Computed values

Task: estimate the r2SCAN result for Ba₂FePtO₆ (No. 225).
Answer: total magnetic moment 6.0 μB per formula unit

Task: estimate the PBE result for Ir₂Co₅Ni (No. 12) (remark: another spin order may be lower).
Answer: magnetic moment 9.18 μB per formula unit

Q: What does mBEEF give for CeAuOS (No. 67) (remark: another spin order may be lower)?
A: The net magnetic moment is 1.00 μB per formula unit.

Task: estimate the r2SCAN result for Fe₂Pd₆B (No. 225).
Answer: net moment 0.00 μB/formula unit

Task: estimate the LDA result for SmN (No. 225) (remark: other calculations of this phase find no net moment).
Answer: magnetic moment 5.0 μB/formula unit

Q: What does LDA give for Hf₂VSe₆ (No. 12)?
A: The total spin moment is 1.10 μB/formula unit.

Q: What does r²SCAN+rVV10 give for La₂GeTe (No. 166)?
A: The magnetic moment per formula unit is 0.00 μB.

Q: What does r2SCAN give for corundum-type Ti₂O₃?
A: The net moment per formula unit is 0.00 μB.

Task: estimate the r²SCAN+rVV10 result for CsLiZnS₂ (No. 16).
Answer: magnetic moment 0.00 μB per formula unit

Task: estimate the HSE06 result for Ti₂MnSe₆ (No. 12).
Answer: net magnetic moment 3.04 μB per formula unit

Task: estimate the r²SCAN+rVV10 result for Ga₂Si₂O₇ (No. 15).
Answer: total magnetization 0.00 μB per formula unit

Task: estimate the PBE0 result for Sc₅Sn₃ (No. 193).
Answer: magnetic moment per formula unit 0.00 μB